Simulation summary

## trigonal Ta2NbN3 in P3m1
PBEsol results
cell volume V (Z = 2): 153.9 Å³
volume per atom: 12.82 Å³

## tetragonal CoNi2Zn3 in P4/mmm
PET-OMat-S (machine-learned potential) results
conventional cell volume: 71.78 Å³
number of atoms in the cell: 6

## tetragonal manganese(IV) oxide in P42nm
PBEsol+U results
cell volume V: 56.23 Å³
number of formula units Z: 2
volume per atom: 9.371 Å³

## hexagonal strontium digermanide in P63mc
r²SCAN results
volume of the unit cell (Z = 2): 156.1 Å³

## cubic perovskite SnTiO3
MACE-MPA-0 (machine-learned potential) results
volume of the conventional unit cell (Z = 1): 61.33 Å³
volume per atom: 12.27 Å³

## tetragonal Mg5NiIn in P4/mmm
TPSS results
unit cell volume: 143.7 Å³
number of atoms in the cell: 7

## TlLu7Ge4O20 in P-1
r²SCAN results
unit cell volume (64 atoms): 881.9 Å³

## cubic Au2HfAl in Fm-3m
B3LYP results
cell volume V (Z = 4): 296.5 Å³

## Ca2Ni2O5 in P4/mmm
r²SCAN results
cell volume: 99.25 Å³
number of formula units Z: 1

## Mn2Cd2SSe3 in R3m
PBEsol results
remark: not the ground state
unit-cell volume (hexagonal axes): 475.9 Å³
number of atoms in the cell: 24
volume per atom: 19.83 Å³

## tetragonal ScHfNi in P4/nmm
PET-OMat-S (machine-learned potential) results
unit cell volume: 119.4 Å³
number of formula units Z: 2

## 1T-vanadium(IV) sulfide
rev-vdW-DF2 results
conventional cell volume (Z = 1): 50.03 Å³

## hexagonal Ag3Sn in P63/mmc
SCAN+rVV10 results
volume of the conventional unit cell: 146.8 Å³
number of formula units Z: 2

## tetragonal Ta2W3 in P4/mmm
PET-OMAD-S (machine-learned potential) results
unit cell volume: 163.6 Å³
number of atoms in the cell: 10

## trigonal Al4TeSeS2 in P3m1
PBE+D3(BJ) results
conventional cell volume (8 atoms): 194.0 Å³
volume per atom: 24.25 Å³

## tetragonal ScAl4Sb4P in I-4
LDA results
cell volume: 548.7 Å³
number of atoms in the cell: 20

## monoclinic MgCdS2 in Cm
OFR2 results
cell volume: 376.1 Å³
number of formula units Z: 4

## hexagonal AmCd3P3 in P63/mmc
r²SCAN results
cell volume (14 atoms): 328.3 Å³

## SnSi3Ge2N8 in Pm
PET-OMat-S+D3(BJ) (machine-learned potential) results
volume of the conventional unit cell: 167.2 Å³
number of formula units Z: 1

## tetragonal LaFeRhSi2 in I-4m2
r²SCAN results
cell volume: 172.5 Å³
number of formula units Z: 2

## orthorhombic BST 50/50 in Amm2
r²SCAN results
volume of the unit cell: 249.2 Å³
number of atoms in the cell: 20

## rhombohedral TiVC2 in R-3m
MACE-MPA-0 (machine-learned potential) results
volume of the conventional unit cell (hexagonal axes): 113.8 Å³
number of atoms in the cell: 12

## orthorhombic Ti3Zn2NiInAl2 in Amm2
PBEsol results
unit-cell volume: 273.1 Å³
number of formula units Z: 2

## TiRh3Bi12 in R-3
r2SCAN+rVV10 results
unit-cell volume (hexagonal axes, Z = 3): 1392 Å³

## BaDy2CuO5 in Pnma
HSEsol results
volume of the unit cell: 475.6 Å³
number of formula units Z: 4
volume per atom: 13.21 Å³

## tetragonal Fe4Co3Ni in P4/mmm
EAM (force field) results
cell volume (8 atoms): 91.29 Å³

## trigonal NiCoMoS4 in P3m1
r2SCAN+rVV10 results
unit-cell volume (Z = 4): 430.4 Å³

## rhombohedral aluminium monoselenide in R-3m
PET-OMat-S+D3(BJ) (machine-learned potential) results
unit-cell volume (hexagonal axes): 295.2 Å³
number of atoms in the cell: 12
volume per atom: 24.60 Å³

## cubic MoWMnAl in F-43m
LDA results
remark: doubtful
unit cell volume: 218.3 Å³
number of formula units Z: 4

## C9Fe3O9Te2 in P-1
r2SCAN+rVV10+SOC results
conventional cell volume: 750.5 Å³
number of atoms in the cell: 46
volume per atom: 16.32 Å³

## rhombohedral Li3CdF6 in R3
r²SCAN results
volume of the conventional unit cell (hexagonal axes, Z = 3): 317.7 Å³

## B2 TiCo in Pm-3m
PBE results
unit-cell volume (2 atoms): 26.58 Å³
volume per atom: 13.29 Å³